fcc Nd was studied in r²SCAN, where its reflectance at a wavelength of 450 nm equals 59 %, its reflectance at a wavelength of 550 nm equals 60 %, its reflectance at a wavelength of 633 nm equals 64 % and its reflectance at a wavelength of 650 nm equals 65 %. CaIr₂Zn₅ [Immm] was studied in r²SCAN, where its reflectance at a wavelength of 450 nm equals 55 %, its reflectance at a wavelength of 550 nm equals 59 %, its reflectance at a wavelength of 633 nm equals 57 % and its reflectance at a wavelength of 650 nm equals 57 %.